DFT results

We ran rSCAN on cubic Lu-Cd-Sn compound LuCdSn (#216) and found that its conventional cell volume is 313.4 Å³, its number of atoms in the cell is 12 and its volume per atom is 26.12 Å³.
When monoclinic GaSeBr (#14) is calculated with r²SCAN+rVV10, the conventional cell volume is 331.3 Å³ and the number of formula units Z is 4.
When trigonal titanium molybdenum tantalum oxide TiMoTaO6 (#163) is calculated with PBEsol, the conventional cell volume (Z = 2) is 197.7 Å³.
When orthorhombic gallium phosphate (#62) is calculated with r2SCAN, the conventional cell volume (Z = 4) is 253.2 Å³.
When cubic tungsten dinitride (#227) is calculated with LDA, the conventional cell volume (24 atoms) is 595.9 Å³.
When tetragonal strontium hafnium ruthenium oxide Sr2HfRuO6 (#123) is calculated with LDA (remark: doubtful), the conventional cell volume is 124.9 Å³ and the number of formula units Z is 1.
When orthorhombic Ta-Ru-Ir-Rh compound TaRuIrRh (#47) is calculated with SCAN+rVV10, the conventional cell volume (Z = 1) is 56.83 Å³ and the volume per atom is 14.21 Å³.
When hexagonal Ti-Cu-Al compound TiCuAl (#187) is calculated with EAM (force field) (remark: doubtful: it relaxed to a cell whose proportions differ from the given one's by over 8%), the conventional cell volume (Z = 1) is 46.91 Å³.
When Sc2AsO2 (I4/mmm) is calculated with r2SCAN, the conventional cell volume (10 atoms) is 151.8 Å³ and the volume per atom is 15.18 Å³.
We ran r2SCAN on HfTa14Nb (Cmmm) and found that its conventional cell volume (32 atoms) is 583.7 Å³.
When monoclinic Mn-Rh-Hg compound MnRh2Hg (#11) is calculated with r2SCAN, the conventional cell volume is 125.5 Å³ and the number of formula units Z is 2.
When hexagonal holmium(III) sulfide (#182) is calculated with r2SCAN, the conventional cell volume (Z = 2) is 248.5 Å³ and the volume per atom is 24.85 Å³.
We ran r2SCAN on rhombohedral Sc2GeTe3Se (#160) and found that its conventional cell volume (hexagonal axes) is 602.1 Å³ and its number of atoms in the cell is 21.
When tetragonal Ta-Nb-Ni compound TaNbNi3 (#99) is calculated with r2SCAN, the conventional cell volume (Z = 2) is 135.1 Å³.
When hexagonal cesium tin antimonide CsSnSb (#186) is calculated with TPSS, the conventional cell volume is 254.4 Å³ and the number of formula units Z is 2.
We ran rev-vdW-DF2 on TaNbS4 (Cm) and found that its conventional cell volume is 924.0 Å³ and its number of formula units Z is 8.
When tetragonal strontium pyroniobate (#92) is calculated with r²SCAN+rVV10, the conventional cell volume is 601.0 Å³ and the number of atoms in the cell is 44.
We ran SevenNet-l3i5+D3(BJ) (machine-learned potential) on NaLaZr2O6 (I-42m) and found that its conventional cell volume is 274.5 Å³ and its number of atoms in the cell is 20.
We ran PBEsol on TaCrMo4 (P2/m) and found that its conventional cell volume is 90.23 Å³ and its number of formula units Z is 1.
We ran r²SCAN+rVV10 on InS (R3m) and found that its conventional cell volume (hexagonal axes) is 315.8 Å³, its number of formula units Z is 6 and its volume per atom is 26.32 Å³.
When cubic Mn-Cu-Zn-Ga compound MnCuZnGa (#216) is calculated with r2SCAN, the conventional cell volume (Z = 4) is 216.2 Å³.
When tetragonal barium nickel sulfide BaNiS2 (#129) is calculated with PBE, the conventional cell volume is 174.5 Å³, the number of atoms in the cell is 8 and the volume per atom is 21.81 Å³.
We ran LDA on monoclinic Ba2Sb2O7 (#12) and found that its conventional cell volume is 427.6 Å³ and its number of formula units Z is 2.
When FePd6Pt4Cd (P4/mmm) is calculated with r2SCAN, the conventional cell volume is 182.3 Å³ and the number of formula units Z is 1.
We ran PBEsol on monoclinic hafnium chromium nitride Hf5CrN6 (#12) (remark: not the ground state) and found that its conventional cell volume (Z = 2) is 264.0 Å³ and its volume per atom is 11.00 Å³.
When TaO2Cl2 (P-1) is calculated with r²SCAN+rVV10, the conventional cell volume is 200.8 Å³, the number of atoms in the cell is 10 and the volume per atom is 20.08 Å³.
When Rh (P4132) is calculated with r2SCAN, the conventional cell volume is 282.6 Å³ and the number of atoms in the cell is 20.
When trigonal AlIn3PAs3 (#156) is calculated with CHGNet 0.3.0 (machine-learned potential), the conventional cell volume (8 atoms) is 216.3 Å³.
When rhombohedral BaLiB9O15 (#167) is calculated with HSE06, the conventional cell volume (hexagonal axes) is 1806 Å³ and the number of atoms in the cell is 156.
When trigonal WSeTe (#156) is calculated with PBE+D3(BJ), the conventional cell volume is 262.5 Å³ and the number of atoms in the cell is 12.
We ran r2SCAN on Y4NiS3 (P2/c) and found that its conventional cell volume (16 atoms) is 345.3 Å³.
We ran PBEsol on hexagonal lanthanum yttrium lutetium oxide La2YLuO6 (#187) and found that its conventional cell volume (Z = 1) is 199.2 Å³.